First-principles data

We ran r2SCAN+rVV10 on La₂RhBi₄ (P4̄m2) and found that its position of the reflectivity dip is 450 nm and its R_min at the reflectivity dip is 37 %.
We ran HSE06 on Sc₂Zn₄AlGa₃ (C222) and found that its density of states N(E) averaged over approximately E_F ± 0.2 eV is 0.193 states/eV per atom.
We ran HSEsol on rubidium iron molybdate (RbFeMo₂O₈) (P3̄m1) and found that its V/N is 17 Å3/atom.
We ran HSE06 on Cs₂AgAlF₆ (R3̄m) and found that its theoretical energy gap is 5.5 eV.
We ran SevenNet-0 (machine-learned potential) on SrCaSn₂O₆ (Pmn2₁) and found that its V/N is 13 Å3/atom.
We ran PBEsol on Zr₄CN (I4̄m2) and found that its E_form is -1.0 eV atom⁻¹.
When Nb₄InSiC₂ (P6̄m2) is calculated with r2SCAN, the Nb 4d PDOS per atom integrated over occupied states is 4.1, the normalized first moment of the occupied Nb 4d projected density of states about E_F is -3.22 eV, the In 5s PDOS per atom integrated over occupied states is 1.1, the normalized first moment of the occupied In 5s projected density of states about E_F is -5.97 eV, the In 5p PDOS per atom integrated over occupied states is 2.1 and the normalized first moment of the occupied In 5p projected density of states about E_F is -3.21 eV.
We ran r2SCAN + spin-orbit coupling on holes in ZnBeTe2 (Pmn21) and found that its maximum S²σ/τ at 300 K for abs(S) ≥ 100 μV/K is 5.4 ×10¹⁰ W/(m K² s).
We ran r2SCAN+rVV10 on HgGa₂SnCl₈ (R3̄m) and found that its E_form is -1.2 eV atom⁻¹.
We ran r2SCAN on amorphous Mo64Si20Au16 (remark: a learned potential made the glass) and found that its density is 10.375 g/cm³, its average number of nearest neighbors per atom is 12.2, its average bond length is 2.813 Å and its energy of formation is 0.089 eV atom⁻¹.
When arsenic(III) selenide (As₂Se₃) (P1̄) is calculated with r2SCAN+rVV10, the As-projected mean phonon frequency is 165 cm-1 and the Se-projected mean phonon frequency is 132 cm-1.
We ran r2SCAN+rVV10 on CsNiScS₃ (P2₁/m) and found that its size of the Ni NMR quadrupolar coupling C_Q is 9.21 MHz, its Ni NQR frequency ν_NQR (highest line) is 4.98 MHz, its electric field gradient V_zz at Sc is 1.17 ×10²¹ V/m², its η of the EFG at Sc is 0.31, its size of the Sc NMR quadrupolar coupling C_Q is 6.23 MHz and its Sc NQR frequency ν_NQR (highest line) is 1.32 MHz.